Computed values

When beta-Dy2B4O9 is calculated with DFT-r2SCAN (remark: without LO-TO splitting), the highest-frequency Γ mode without LO–TO splitting is 1387 cm^-1.
When LaNiGa2 in Cmmm is calculated with DFT-r2SCAN (remark: has imaginary modes; without LO-TO splitting), the highest-frequency Γ mode without LO–TO splitting is 243 cm^-1.
When HfZr2NbN4 in #47 is calculated with SevenNet-l3i5 (machine-learned potential) (remark: without LO-TO splitting), the highest-frequency Γ mode without LO–TO splitting is 520 cm^-1.
We ran DFT-PBEsol on Ni5GeSi in P4/mmm (remark: without LO-TO splitting) and found that its highest-frequency Γ mode without LO–TO splitting is 417 cm^-1.
We ran r2SCAN+rVV10 on Ba3P2O2S6 in #164 (remark: has imaginary modes; without LO-TO splitting) and found that its highest-frequency Γ mode without LO–TO splitting is 1073 cm^-1.
When Li4Ca2MgSi2N6 in #12 is calculated with r2SCANh (remark: without LO-TO splitting), the highest-frequency Γ mode without LO–TO splitting is 852 cm^-1.
We ran DFT-r2SCAN on cubic perovskite CaNbO3 in #221 (remark: without LO-TO splitting) and found that its highest-frequency Γ mode without LO–TO splitting is 654 cm^-1.
We ran PBE0 on Cs2Ga2As2O in #12 (remark: without LO-TO splitting) and found that its highest-frequency Γ mode without LO–TO splitting is 650 cm^-1.
When CdPSeO2 in C2/m is calculated with HSE06+D3 (remark: without LO-TO splitting), the highest-frequency Γ mode without LO–TO splitting is 1083 cm^-1.
We ran SevenNet-l3i5 (machine-learned potential) on Cs2KOCl in #123 (remark: without LO-TO splitting) and found that its highest-frequency Γ mode without LO–TO splitting is 242 cm^-1.
When MgIn2SnAs4 in #121 is calculated with r2SCAN+rVV10 (remark: without LO-TO splitting), the highest-frequency Γ mode without LO–TO splitting is 296 cm^-1.
When B19 TiPd in Pmma (+3.38% shear strain between [001] and [100]) is calculated with optB88-vdW (remark: without LO-TO splitting), the highest-frequency Γ mode without LO–TO splitting is 243 cm^-1.